Compound; Space group; Method; Result
Hf2TaSe6; C2/m; r2SCAN+rVV10; Fermi-level DOS including spin-orbit effects 0.30 per eV per atom
Y3Rh9Si2Bi3; P-62m; r²SCAN; Fermi-level DOS including spin-orbit effects 0.44 per eV per atom
Fe2TeSe3; Pm; r²SCAN; Fermi-level DOS including spin-orbit effects 0.30 per eV per atom
La2PtAgZn; P21/m; r²SCAN; Fermi-level DOS including spin-orbit effects 0.72 per eV per atom
ZrPd12Bi3; P4/mmm; r²SCAN; Fermi-level DOS including spin-orbit effects 0.65 per eV per atom
Sc3Te2Se2; C2/m; r2SCAN+rVV10; Fermi-level DOS including spin-orbit effects 0.33 per eV per atom
TiPTe; Immm; r²SCAN; Fermi-level DOS including spin-orbit effects 0.08 per eV per atom
Mg2WRh3; P4/mmm; r²SCAN; "Fermi-level DOS including spin-orbit effects 0.63 per eV per atom; cohesive energy including spin-orbit coupling 4.81 eV/atom"
Ta3GaC2; P63/mmc; r²SCAN; Fermi-level DOS including spin-orbit effects 0.07 per eV per atom
Pd5Pt6In; Immm; r²SCAN; Fermi-level DOS including spin-orbit effects 1.29 per eV per atom
Zr5Os4Ag; P4/mmm; r²SCAN; Fermi-level DOS including spin-orbit effects 0.40 per eV per atom
YPt2CuAl; I-4m2; r²SCAN; "Fermi-level DOS including spin-orbit effects 0.41 per eV per atom; cohesive energy including spin-orbit coupling 5.29 eV/atom"